Task: estimate the r²SCAN result for La3MgAlS7 (P6_3, hexagonal).
Answer: phonon entropy Sph(50 K) 34 J/(mol K), phonon entropy Sph(100 K) 112 J/(mol K), phonon entropy Sph(200 K) 253 J/(mol K), phonon entropy Sph(298 K) 358 J/(mol K), phonon entropy Sph(600 K) 556 J/(mol K) and phonon entropy Sph(1000 K) 706 J/(mol K)

Q: What does r²SCAN give for wurtzite InN (P63mc)?
A: The phonon entropy Sph(50 K) is 4.0 J/(mol K), the phonon entropy Sph(100 K) is 13.8 J/(mol K), the phonon entropy Sph(200 K) is 30.8 J/(mol K), the phonon entropy Sph(298 K) is 44.8 J/(mol K), the phonon entropy Sph(600 K) is 75.2 J/(mol K) and the phonon entropy Sph(1000 K) is 99.6 J/(mol K).
Experimentally, it has a standard entropy of 10.4 cal/(mol K) (298.15 K).

Task: estimate the r²SCAN result for TaRu3 (Pm-3m, cubic).
Answer: phonon entropy Sph(50 K) 12.0 J/(mol K), phonon entropy Sph(100 K) 46.4 J/(mol K), phonon entropy Sph(200 K) 102.4 J/(mol K), phonon entropy Sph(298 K) 139.6 J/(mol K), phonon entropy Sph(600 K) 207.6 J/(mol K) and phonon entropy Sph(1000 K) 258.4 J/(mol K)

Q: What does r²SCAN+U give for CrHfTaO6 (P4_2nm, tetragonal)?
A: The phonon entropy Sph(50 K) is 9.9 J/(mol K), the phonon entropy Sph(100 K) is 37.8 J/(mol K), the phonon entropy Sph(200 K) is 102.6 J/(mol K), the phonon entropy Sph(298 K) is 162.0 J/(mol K), the phonon entropy Sph(600 K) is 295.2 J/(mol K) and the phonon entropy Sph(1000 K) is 404.1 J/(mol K).

Q: What does r²SCAN+U give for SrCo6O11 (P6_3/mmc, hexagonal)?
A: The phonon entropy Sph(50 K) is 9 J/(mol K), the phonon entropy Sph(100 K) is 49 J/(mol K), the phonon entropy Sph(200 K) is 155 J/(mol K), the phonon entropy Sph(298 K) is 265 J/(mol K), the phonon entropy Sph(600 K) is 520 J/(mol K) and the phonon entropy Sph(1000 K) is 736 J/(mol K).

Q: What does r²SCAN give for SrSeO4 (P21/c)?
A: The phonon entropy Sph(50 K) is 13.2 J/(mol K), the phonon entropy Sph(100 K) is 43.8 J/(mol K), the phonon entropy Sph(200 K) is 97.2 J/(mol K), the phonon entropy Sph(298 K) is 138.0 J/(mol K), the phonon entropy Sph(600 K) is 225.6 J/(mol K) and the phonon entropy Sph(1000 K) is 297.6 J/(mol K).

Q: What does r²SCAN give for Mg2HfZrN4 (P2/m, monoclinic)?
A: The phonon entropy Sph(50 K) is 5.6 J/(mol K), the phonon entropy Sph(100 K) is 28.0 J/(mol K), the phonon entropy Sph(200 K) is 85.6 J/(mol K), the phonon entropy Sph(298 K) is 140.0 J/(mol K), the phonon entropy Sph(600 K) is 259.2 J/(mol K) and the phonon entropy Sph(1000 K) is 356.8 J/(mol K).

Task: estimate the r²SCAN result for CuMg2O3 (C2/m, monoclinic).
Answer: phonon entropy Sph(50 K) 2.4 J/(mol K), phonon entropy Sph(100 K) 16.2 J/(mol K), phonon entropy Sph(200 K) 59.4 J/(mol K), phonon entropy Sph(298 K) 100.2 J/(mol K), phonon entropy Sph(600 K) 190.8 J/(mol K) and phonon entropy Sph(1000 K) 264.0 J/(mol K)